First-principles data

| crystal | space group | functional | remark | result |
|---|---|---|---|---|
| vanadium diarsenide | No. 12 | r²SCAN | - | volume of the unit cell 192.0 Å³; number of formula units Z 4 |
| Fe2MnScC | No. 123 | OFR2 | - | volume of the unit cell 56.94 Å³; number of atoms in the cell 5 |
| CdPt4U | No. 216 | GGA-PBEsol | not the ground state | volume of the unit cell (24 atoms) 421.7 Å³ |
| Ti2NbSi6 | No. 21 | GGA-PBE | - | volume of the unit cell (18 atoms) 259.3 Å³ |
| Sn2KCl5 | No. 140 | r2SCAN+rVV10 | - | volume of the unit cell (32 atoms) 860.2 Å³ |
| NbLaBa2O6 | No. 225 | BLYP | - | volume of the unit cell (40 atoms) 692.8 Å³; volume per atom 17.32 Å³ |
| AgMnLi2P2 | No. 115 | r²SCAN | - | volume of the unit cell 98.58 Å³; number of atoms in the cell 6 |
| CsAgCdTe2 | I-4m2 | r2SCAN+rVV10 | - | volume of the unit cell (10 atoms) 331.3 Å³; volume per atom 33.13 Å³ |
| Cd3Pb2STe4 | No. 160 | GGA-PBEsol | - | volume of the unit cell (hexagonal axes, Z = 3) 1096 Å³ |
| GaKOTe | No. 25 | r²SCAN | - | volume of the unit cell (Z = 1) 102.8 Å³; volume per atom 25.70 Å³ |
| K2S | Fm-3m | PET-MAD-S 1.6 (machine-learned potential) | - | volume of the unit cell 403.0 Å³; number of formula units Z 4 |
| MnVO2F2 | Ama2 | PBE+U | - | volume of the unit cell (Z = 8) 582.7 Å³ |
| Zr3SbSe8 | No. 166 | r2SCAN+rVV10 | - | volume of the unit cell (hexagonal axes, 36 atoms) 960.1 Å³ |
| NiCoW2Si2 | No. 166 | HSE | - | volume of the unit cell (hexagonal axes, 18 atoms) 259.5 Å³ |
| C12H12N2S2 | No. 2 | r2SCAN+D3(BJ) | - | volume of the unit cell 284.3 Å³; number of formula units Z 1 |
| BiY3O4Se2 | No. 38 | PET-MAD-S 1.6 (machine-learned potential) | - | volume of the unit cell (Z = 2) 356.2 Å³ |
| Si5C3SnGe | Cm | SevenNet-l3i5 (machine-learned potential) | - | volume of the unit cell 288.2 Å³; number of formula units Z 2 |
| TiHfGe | No. 129 | r²SCAN | - | volume of the unit cell (6 atoms) 105.7 Å³; volume per atom 17.62 Å³ |
| Rh3MnCa2 | No. 166 | SevenNet-0 (machine-learned potential) | - | volume of the unit cell (hexagonal axes, Z = 3) 330.5 Å³ |
| BeMg3O4 | No. 186 | PET-OMAD-S (machine-learned potential) | - | volume of the unit cell (Z = 2) 168.1 Å³ |
| Fe3VSi2 | No. 12 | r²SCAN | - | volume of the unit cell 129.4 Å³; number of atoms in the cell 12 |
| Y2SiCrO8 | No. 82 | r²SCAN | - | volume of the unit cell 272.8 Å³; number of atoms in the cell 24 |
| yttrium pyrogermanate | No. 15 | MACE-MPA-0 (machine-learned potential) | - | volume of the unit cell (44 atoms) 637.4 Å³ |
| Sn2AuPd5 | No. 38 | optB88-vdW | - | volume of the unit cell (16 atoms) 273.9 Å³; volume per atom 17.12 Å³ |
| Al5Ir4Ta | No. 123 | r²SCAN | - | volume of the unit cell (Z = 1) 140.3 Å³; volume per atom 14.03 Å³ |
| KBO2 | Fd-3m | GGA-PBEsol | - | volume of the unit cell 322.8 Å³; number of formula units Z 8; volume per atom 10.09 Å³ |
| Al2Pt2Ca | No. 139 | r²SCAN | - | volume of the unit cell 186.7 Å³; number of atoms in the cell 10 |
| W2Ba4Na2O11 | No. 38 | r²SCAN | - | volume of the unit cell (38 atoms) 595.5 Å³; volume per atom 15.67 Å³ |
| W2NiS6 | No. 164 | r2SCAN+rVV10 | - | volume of the unit cell (9 atoms) 160.2 Å³ |
| C12H14Cl2N2Pd | No. 2 | r2SCAN+rVV10 | - | volume of the unit cell 636.7 Å³; number of formula units Z 2 |
| RhCo | P4/mmm | BEEF-vdW | - | volume of the unit cell 26.00 Å³; number of atoms in the cell 2; volume per atom 13.00 Å³ |
| Pd5TiSi | No. 123 | GGA-PBEsol | - | volume of the unit cell (Z = 1) 102.7 Å³ |